At the CAM-B3LYP level, B1 burnt lime shows a unit cell volume of 111.4 Å³ and a number of formula units Z of 4.
At the r2SCAN+rVV10 level, palladium(IV) oxide (PdO$_{2}$) (Pbcn) shows a unit cell volume of 124.2 Å³ and a number of formula units Z of 4.